First-principles data

HgBe7Se6Te2 in Amm2, No. 38
functional: PBEsol
unit cell volume (32 atoms): 619.5 Å³

CoRu2W in P-6m2, No. 187
functional: revPBE
volume of the conventional unit cell: 56.03 Å³
number of formula units Z: 1
volume per atom: 14.01 Å³

BaSrHf2O6 in Cmmm
functional: PBEsol
cell volume: 282.5 Å³
number of formula units Z: 2
volume per atom: 14.13 Å³

MgMnVO4 in Imma
functional: r2SCAN
cell volume V: 301.3 Å³
number of atoms in the cell: 28

ferrous orthosilicate in Pnma, No. 62
functional: vdW-DF2
unit cell volume: 333.2 Å³
number of formula units Z: 4

InLa8Mg2 in C2/m, No. 12
functional: PET-OMat-S (machine-learned potential)
cell volume V: 753.9 Å³
number of atoms in the cell: 22

Zn20NiSi19P40 in P1, No. 1
functional: r2SCAN
volume of the conventional unit cell (Z = 1): 1510 Å³

Al5YN6 in R32, No. 155
functional: PBE
cell volume V (hexagonal axes, 36 atoms): 402.5 Å³

SrScF5 in C2/c
functional: r2SCAN
cell volume V: 343.0 Å³
number of atoms in the cell: 28

ordered Cd0.8Zn0.2O in I4/mmm, No. 139
functional: PBE
volume of the conventional unit cell: 258.7 Å³
number of atoms in the cell: 20

ZnPtSrBa in R3m, No. 160
functional: rev-vdW-DF2
unit cell volume (hexagonal axes): 411.0 Å³
number of formula units Z: 3

AgIr3Sr2 in R-3m, No. 166
functional: vdW-DF-cx
cell volume V (hexagonal axes, Z = 3): 351.8 Å³

Mn2P4O13 in P21/c, No. 14
functional: r²SCAN+U
cell volume V: 936.3 Å³
number of atoms in the cell: 76

ZrVMo2N4 in P3m1
functional: r2SCAN
unit cell volume: 81.59 Å³
number of formula units Z: 1

WS3 in Pm-3m
functional: GFN1-xTB (tight binding)
cell volume V (4 atoms): 101.8 Å³

W4Rb4O13 in Cmcm, No. 63
functional: r2SCAN
volume of the conventional unit cell (84 atoms): 1105 Å³
volume per atom: 13.16 Å³

Sn2SiGeS4Se4 in P1
functional: MACE-MPA-0+D3(BJ) (machine-learned potential)
unit-cell volume: 266.6 Å³
number of formula units Z: 1
volume per atom: 22.22 Å³

TaPd3 in Pmmn
functional: r2SCAN
cell volume: 121.8 Å³
number of formula units Z: 2
volume per atom: 15.22 Å³

Dy2O3 in Ia-3
functional: rVV10
unit cell volume: 1232 Å³
number of formula units Z: 16

ZnBa3P2O in P4/mmm, No. 123
functional: PBEsol+U
cell volume: 210.1 Å³
number of atoms in the cell: 7

SnHf3 in Pm-3m, No. 221
functional: r2SCAN
volume of the conventional unit cell (4 atoms): 85.76 Å³

IrAg2BaF8 in P2/m, No. 10
functional: SevenNet-0 (machine-learned potential)
conventional cell volume: 204.1 Å³
number of formula units Z: 1
volume per atom: 17.01 Å³

Nb4WCr in P4/mmm
functional: SevenNet-l3i5 (machine-learned potential)
unit-cell volume: 101.5 Å³
number of formula units Z: 1

MoZr2SiC4 in P3m1, No. 156
functional: PBEsol
conventional cell volume: 109.9 Å³
number of atoms in the cell: 8
volume per atom: 13.74 Å³

Y2In2Se in R-3m
functional: TM
conventional cell volume (hexagonal axes): 376.3 Å³
number of formula units Z: 3
volume per atom: 25.08 Å³

BiAgSCl2 in Cmcm, No. 63
functional: r2SCAN
volume of the conventional unit cell: 486.8 Å³
number of formula units Z: 4

Al4Pd2Cu in Cmmm, No. 65
functional: r2SCAN
volume of the unit cell (Z = 2): 210.7 Å³

RhNaSe2 in R-3m, No. 166
functional: MACE-MPA-0 (machine-learned potential)
volume of the conventional unit cell (hexagonal axes): 253.6 Å³
number of formula units Z: 3

ZnSn2PbS4 in Pmm2, No. 25
functional: SevenNet-0 (machine-learned potential)
cell volume (Z = 1): 195.2 Å³
volume per atom: 24.40 Å³

SnRbBr2I in P4/mmm, No. 123
functional: PBE+D3(BJ)
unit cell volume: 208.2 Å³
number of formula units Z: 1
volume per atom: 41.64 Å³

CuCoO4 in I41md, No. 109
functional: PET-OMat-S (machine-learned potential)
cell volume: 225.8 Å³
number of formula units Z: 4

Ga2In2IrSr in Pmma, No. 51
functional: r2SCAN
volume of the unit cell (Z = 2): 260.0 Å³